- Cs2Cd2S3 (C2/m, No. 12): r²SCAN+rVV10 shifted to the HSE06 gap calculated offset of the absorption onset above the band gap 0.17 eV, direct-transition absorption onset at α = 10 × 10⁴ cm⁻¹ 3.64 eV, direct contribution to the absorption coefficient at 589 nm 0.00 per μm, limiting efficiency of a 0.5-micrometre-thick solar cell based on the direct absorption spectrum 9.7 %
- GeSi5C2 (Pmm2), +1.2% uniaxial strain along [100]: GGA-PBEsol minimum optical phonon frequency ω_min at the Γ point (imaginary modes negative) 84.26 cm^-1